revTPSS gives B1 KF a cell volume (Z = 4) of 156.6 Å³ and a volume per atom of 19.57 Å³.
MS-B86bl predicts that CoNiAgCu (space group Pmm2) has a cell volume of 50.80 Å³ and a number of atoms in the cell of 4.
PET-OMat-S (machine-learned potential) predicts that petříčekite (CuSe2) has a cell volume of 119.2 Å³ and a number of atoms in the cell of 6.
GGA-PBE gives TiAg (space group Pm-3m) a cell volume of 35.32 Å³ and a number of atoms in the cell of 2.
PET-OMAD-S (machine-learned potential) predicts that Pb2MgSnTe4 (space group R3m) has a cell volume (hexagonal axes) of 742.6 Å³, a number of atoms in the cell of 24 and a volume per atom of 30.94 Å³.
r²SCAN predicts that Ag2VO2(AsO4) (space group P-1) has a cell volume (Z = 2) of 261.4 Å³.
r²SCAN gives Sc3PuS4 (space group R-3m) a cell volume (hexagonal axes) of 451.2 Å³ and a number of atoms in the cell of 24.
r²SCAN predicts that Li3Y3SnF16 (space group P-4) has a cell volume of 278.8 Å³, a number of atoms in the cell of 23 and a volume per atom of 12.12 Å³.